First-principles data

r2SCAN0 run on Cs2AgBiBr6 (Fm-3m) (remark: the highest of several) finished: LO phonon at Γ = 178 cm⁻¹